Calculated properties

[r²SCAN] SnPtBa [C2/m]: interband ε2 (0.5 eV) = 38, interband ε2 (0.75 eV) = 26, interband ε2 (1 eV) = 27, interband ε2 (1.25 eV) = 19, interband ε2 (1.5 eV) = 16, interband ε2 (2 eV) = 11
[r²SCAN] Hf4AlN3 [P63/mmc], Hf 4f core-level photoemission, reference: hafnium, in space group 194: binding energy from the Fermi level = 14.92 eV, binding energy shift = 0.72 eV, initial state part of the shift = 0.53 eV, screening part of the shift = 0.19 eV